Computed values

Calculations on TiVCSi (No. 25) with vdW-DF2 yield a unit cell volume of 108.0 Å³, a number of atoms in the cell of 8 and a volume per atom of 13.50 Å³.
Calculations on TiO2 (anatase) with GGA-PBE yield a unit cell volume (Z = 4) of 140.2 Å³.
With GAM, we obtain for SbInO3 (Pnma) a unit cell volume of 287.2 Å³ and a number of formula units Z of 4.
Calculations on NiAs-type NiSb with r²SCAN yield a cell volume (4 atoms) of 68.48 Å³.
Calculations on YGaPb (No. 189) with PET-OMAD-S (machine-learned potential) yield a cell volume V (9 atoms) of 217.2 Å³.
Calculations on YTcB2 (Pnma) with r²SCAN yield a volume of the conventional unit cell (Z = 4) of 202.2 Å³ and a volume per atom of 12.64 Å³.
Calculations on thortveitite-type Mn2As2O7 with r²SCAN (remark: not the ground state) yield a unit cell volume of 277.8 Å³ and a number of atoms in the cell of 22.
With r²SCAN+rVV10, we obtain for AgP3Se6 (No. 146) a unit cell volume (hexagonal axes, 30 atoms) of 710.4 Å³ and a volume per atom of 23.68 Å³.
With LDA, we obtain for Co5Al4Sn (P4/mmm) a cell volume of 115.9 Å³, a number of formula units Z of 1 and a volume per atom of 11.59 Å³.
Calculations on B82-Zr2Al (P63/mmc) with r²SCAN yield a cell volume V of 123.4 Å³ and a number of atoms in the cell of 6.
With r²SCAN, we obtain for W6MoCr (No. 65) a unit cell volume of 246.2 Å³, a number of atoms in the cell of 16 and a volume per atom of 15.39 Å³.
Calculations on Au2NiSn (No. 160) with HSE06 yield a unit cell volume (hexagonal axes) of 219.2 Å³, a number of formula units Z of 3 and a volume per atom of 18.27 Å³.
With GGA-PBEsol, we obtain for La4FeRu3Si4 (No. 121) a unit cell volume of 489.8 Å³, a number of atoms in the cell of 24 and a volume per atom of 20.41 Å³.
Calculations on Hf2Ti2BiSb (I4mm) with OFR2 yield a unit cell volume of 244.2 Å³ and a number of atoms in the cell of 12.
Calculations on W5Mo2 (Fmmm) with GGA-PBE yield a volume of the unit cell (28 atoms) of 449.2 Å³.
With GGA-PBEsol, we obtain for YAl4N5 (No. 166) a volume of the unit cell (hexagonal axes) of 283.7 Å³ and a number of atoms in the cell of 30.